DFT results

Task: estimate the r²SCAN+rVV10 result for CrTeSe (P3m1, trigonal).
Answer: real part of the dielectric function at 633 nm 5.5 and imaginary part of the dielectric constant at a wavelength of 633 nm 6.4

Q: What does DFT (r2SCAN) give for Cs2AgF4 (I4/mmm)?
A: The compression modulus is 36 GPa.

Task: estimate the r²SCAN+rVV10 result for Ba2ScInS5 (Cmc21, orthorhombic) (at 600 K).
Answer: phonon frequency at which cumulative κ_lat reaches 50% of the total 39 cm^-1 and phonon frequency at which cumulative κ_lat reaches 90% of the total 114 cm^-1

Q: What does r²SCAN+U give for RaNiO3 (P63/mmc, hexagonal)?
A: The G is 34 GPa and the E is 90 GPa.

Q: What does HSE06 + SOC give for a Ga0.9375Al0.0625N/Ga0.8125In0.1875N heterostructure, (0001) orientation, at the in-plane lattice constant of GaN?
A: The CBO (second layer relative to the first layer) is -0.595 eV, the calculated Eg(first layer) is 3.346 eV and the calculated Eg(second layer) is 2.385 eV.

Task: estimate the DFT (r2SCAN) result for ordered In0.2Ga0.2Al0.6P (R3m, rhombohedral).
Answer: mean atomic volume 21.4 A^3/atom

Task: estimate the AM05 result for ordered GaSbTe2.5Se0.5 (P1, triclinic).
Answer: calculated minimum vertical band gap 1.006 eV

Q: What does DFT (r2SCAN) give for Y3Zn3Al2 (Cmcm, orthorhombic)?
A: The worst-axis resistivity scaling figure of merit ρ0 × λ is 26.0 ×10⁻¹⁶ Ω m² and the degree of spin polarization of the current is 1 %.

Task: estimate the r²SCAN + SOC result for p-type carriers in SrSn2F6 (C2/c, monoclinic).
Answer: maximum power factor per unit relaxation time (PF/τ) at 300 K 14 ×10¹⁰ W/(m K² s), maximum power factor per unit relaxation time (PF/τ) at 600 K 18 ×10¹⁰ W/(m K² s) and maximum power factor per unit relaxation time (PF/τ) at 900 K 20 ×10¹⁰ W/(m K² s)

Task: estimate the DFT (r2SCAN) result for NbS (Cm, monoclinic).
Answer: opaque-surface solar absorptance α_sol 50 %, visible transmittance T_vis at a film thickness of 10 nm 21 %, width of the hyperbolic frequency range 0.00 eV and average interband contribution to Im(ε) in the 800–2500 nm range 21

Q: What does r²SCAN with HSE06 band edges give for LaPt5 on top of AlN (0001) (remark: this method failed its lab check)?
A: The φBn is 2.96 eV and the φBp is 2.65 eV.

Q: What does hybrid DFT (HSE06) give for TlCuPdCl6 (C2, monoclinic)?
A: The calculated Eg is 1.57 eV.

Q: What does DFT (PBEsol) give for Sc6SeS5 (C2/m, monoclinic)?
A: The heat of formation is -1.96 eV per atom.

Q: What does r²SCAN+rVV10 give for La7Ir5 (C2/m)?
A: The heat of formation is -0.67 eV per atom.

Task: estimate the r²SCAN+rVV10 result for RbAuTe2 (P4/mbm).
Answer: G 11.4 GPa, E 29.2 GPa, Poisson ratio (ν) 0.28, crystallographic density Dx 6.43 g cm⁻³, hydrostatic bulk modulus 19.6 GPa and A^U 1.4

Q: What does r²SCAN+U give for Na2Ni(SeO4)2 (P-1, triclinic)?
A: The magnetic moment at the Ni site is 1.70 Bohr magnetons.

Q: What does DFT (r2SCAN) give for ordered Mg0.8Cd0.2S (I-4m2, tetragonal) (at 600 K)?
A: The median speed of heat-carrying phonons along the highest-κ direction is 2.1 km/s and the median phonon lifetime (heat-carrying modes, κ_max direction) is 5.4 ps.

Q: What does r²SCAN+rVV10 with HSE06 band edges give for ML TiS3/Pb (111) (remark: this method failed a lab check: a barrier's change between two contacts, against spectra)?
A: The φBn is 0.195 eV and the φBp is 0.920 eV.

Task: estimate the r²SCAN+rVV10 result for Yb4Bi3 (I-43d, cubic).
Answer: g(EF) 2.06 per eV per atom

Task: estimate the DFT (PBEsol) result for NaLiCdO2 (P3m1, trigonal) (+3% biaxial strain in the (11-20) plane, other dimensions held) (remark: doubtful).
Answer: total (electronic + ionic) dielectric constant 12.6

Q: What does DFT (r2SCAN) give for Ba2Ag3Au (Fmmm, orthorhombic) (remark: metallic, and in good metals electrons carry most of the heat)?
A: The bulk/shear modulus ratio is 2.40, the speed of sound (longitudinal) is 2.90 km/s, the S-wave velocity VS is 1.50 km/s, the average speed of sound is 1.68 km/s, the ΘD is 162 K and the minimum lattice thermal conductivity is 0.34 W/(m K).

Task: estimate the r²SCAN+rVV10 result for C12H19N3O2 (P-1, triclinic).
Answer: carbon 2p occupation number per atom 2.7, centroid of the occupied C 2p PDOS (E_VBM = 0) -4.75 eV, hydrogen 1s occupation number per atom 0.6, centroid of the occupied H 1s PDOS (E_VBM = 0) -4.60 eV, oxygen 2p occupation number per atom 4.6 and centroid of the occupied O 2p PDOS (E_VBM = 0) -3.23 eV

Q: What does DFT (r2SCAN) give for Hf3NbAl8 (R3m, rhombohedral) (remark: metallic, and in good metals electrons carry most of the heat)?
A: The bulk/shear modulus ratio is 1.30, the speed of sound (longitudinal) is 6.21 km/s, the S-wave velocity VS is 3.83 km/s, the average speed of sound is 4.22 km/s, the ΘD is 491 K and the minimum lattice thermal conductivity is 1.2 W/(m K).

Q: What does DFT (r2SCAN) give for Y3Co7B2 (P63/mmc, hexagonal)?
A: The net magnetic moment μ is 0.00 μ_B/atom.